Calculated properties

1. Zr5C4N in C2/m, neutral Zr vacancy (site 1 of 3), 30-atom cell: HSE06 density of states within about 0.4 eV of the Fermi energy 0.251 states/eV per atom
2. Cu$_8$In$_2$Zn in Immm: r2SCAN imaginary part of the dielectric constant due to interband transitions at 0.5 eV 121, imaginary part of the dielectric constant due to interband transitions at 0.75 eV 46, imaginary part of the dielectric constant due to interband transitions at 1 eV 21, imaginary part of the dielectric constant due to interband transitions at 1.25 eV 16, imaginary part of the dielectric constant due to interband transitions at 1.5 eV 9.3, imaginary part of the dielectric constant due to interband transitions at 2 eV 5.5
3. D019 InTi$_3$: r2SCAN electron group velocity at the Fermi surface 2.22 10⁵ m/s
4. Ti5TaIr6 in Immm: r2SCAN Fermi-level DOS projected onto Ti 3d orbitals (per eV per Ti atom) 0.66, Fermi-level DOS projected onto Ta 5d orbitals (per eV per Ta atom) 1.12, Fermi-level DOS projected onto Ir 5d orbitals (per eV per Ir atom) 0.24
5. Ag$_5$F$_8$Sc in I$\bar{4}$: r2SCAN energy above the convex hull 16 meV per atom, crystal binding energy relative to isolated atoms 3.85 eV atom⁻¹, crystal density 6.77 g/cc
6. Te$_3$Ti$_2$ in R$\bar{3}$: r²SCAN+rVV10 plasma energy ħω_p 1.35 eV, root-mean-square Fermi velocity 1.89 ×10⁵ m/s, product of resistivity and mean free path 54.7 ×10⁻¹⁶ Ω m², min. plasma freq. 0.95 eV, largest principal value of ω$_p$ 1.52 eV, resistivity scaling figure of merit ρλ for the best axis 45.2 ×10⁻¹⁶ Ω m²
7. ZrS$_3$ (zirconium trisulphide) in Cmcm, $\mathrm{H_{i}}$: HSE06 charge-state transition level (+/-) referenced to the VBM 1.17 eV, charge-state transition level (+/-) under the CBM 0.65 eV
8. Ca$_2$N$_3$Ta in Cmc2$_1$: r2SCAN (remark: without LO-TO splitting) highest optical phonon frequency at Γ 854 cm⁻¹
9. OSeTl$_4$ in P2$_1$/m: r²SCAN+rVV10 cell volume per atom 29 Å³/atom
10. Mg$_9$Si$_5$ in P6$_3$/m, holes: r²SCAN + SOC (remark: The undoped crystal's own electrons and holes change the coefficient by 10 μV/K or more up to 10¹⁹ per cm³ at 300 K, up to 10¹⁹ at 600 K and up to 10²⁰ at 900 K, and the second set's often at heavier doping and lower temperature too. Those values, of which some even have their sign reversed, hang on the gap, and on giving electrons and holes the same relaxation time. r2SCAN usually makes a gap too narrow. HSE06 gives these bands a gap of 0.17 eV) thermopower S with 1e+18 carriers/cm³ at 600 K -34 μV/K, thermopower S with 1e+19 carriers/cm³ at 600 K 30 μV/K, thermopower S with 1e+20 carriers/cm³ at 600 K 142 μV/K, thermopower S with 1e+21 carriers/cm³ at 600 K 80 μV/K
11. Mn$_2$Se$_3$V in P2$_1$/m: HSE06 calculated direct band gap 1.26 eV
12. CrB-type scandium monosilicide in Cmcm: HSE06 cell volume per atom 18 Å³/atom
13. As$_4$BeMgSi$_2$ in I$\bar{4}$: r²SCAN + SOC electrical conductivity per relaxation time σ/τ of the undoped material at 900 K 0.0015 ×10¹⁸ per Ω m s
14. O$_8$SiTiZr$_2$ in Imm2, using the Zr$_2$TiGeO$_8$ cell parameters: HSE06+BSE E$_b$^exc of the direct-exciton ground state 0.581 eV, RI at 589 nm (incl. excitons) 2.282
15. Br$_6$HoSb in C2: r²SCAN+rVV10 (remark: 4f levels left out) energy above the convex hull 9 meV per atom, crystal density 4.71 g/cc, formation energy E$_f$ calculated with spin–orbit coupling (SOC) -1.378 eV atom⁻¹
16. HfAg2 in I4/mmm: r2SCAN imaginary part of the dielectric constant due to interband transitions at 3 eV 10, imaginary part of the dielectric constant due to interband transitions at 5 eV 9.3
17. NbRh$_3$Zr$_4$ in P4/mmm: r2SCAN average Bader volume of Zr 14.5 Å³, average Bader volume of Nb 21.9 Å³, average Bader volume of Rh 22.1 Å³
18. Ca4PSe2Cl in I4/mmm: SCAN+rVV10 (remark: doubtful) hole effective mass m$_h$* harmonically averaged over directions 0.673 m₀
19. Ga$_{16}$Ir$_7$Zr$_6$ in Fm$\bar{3}$m: r2SCAN real part ε$_1$ of the complex permittivity for 633 nm light 11, imaginary dielectric function ε$_2$(633 nm) 21
20. AgAl$_3$La$_3$ in C2/m: r2SCAN width of the hyperbolic region 0.00 eV, avg. Im ε$_{inter}$ for λ from 800 to 2500 nm 42
21. AsS$_4$Sc$_4$ in I4/m: r2SCAN cell volume per atom 20 Å³/atom
22. BaN$_2$SrZn in I4mm: r2SCAN K$_0$ 64 GPa
23. AsPt$_2$Sc$_5$ in I4/mcm: r2SCAN Fermi-level DOS projected onto Sc 3d orbitals (per eV per Sc atom) 0.78, Fermi-level DOS projected onto Pt 5d orbitals (per eV per Pt atom) 0.13, Fermi-level DOS projected onto As 4s orbitals (per eV per As atom) 0.014, Fermi-level DOS projected onto As 4p orbitals (per eV per As atom) 0.085
24. CuLiMgSn in F$\bar{4}$3m, using the LiMgPtSn cell parameters: PBEsol density of states within about 0.2 eV of the Fermi energy 0.180 states/eV per atom, average Fermi velocity 8.240 10⁵ m/s, Drude plasma energy ħω_p averaged over directions 4.480 eV, direction-averaged resistivity scaling figure of merit (ρ$_{0λ}$) 21.85 10⁻¹⁶ Ω m²